DFT results

Formula  Symmetry  Functional  Result
CuAlSnS4  Imma  r2SCAN  percent change of axes for 1 percent of volume (a) 0.35; percent change of axes for 1 percent of volume (b) 0.33; percent change of axes for 1 percent of volume (c) 0.32
Sr2Sb2O7 weberite  -  r2SCAN  percent change of axes for 1 percent of volume (a) 0.31; percent change of axes for 1 percent of volume (b) 0.33; percent change of axes for 1 percent of volume (c) 0.37
BaMg2Si2  I4/mmm  r2SCAN  percent change of axes for 1 percent of volume (a) 0.30; percent change of axes for 1 percent of volume (c) 0.39
Bi2MoO6  Pca21  r2SCAN  percent change of axes for 1 percent of volume (a) 0.32; percent change of axes for 1 percent of volume (b) 0.26; percent change of axes for 1 percent of volume (c) 0.42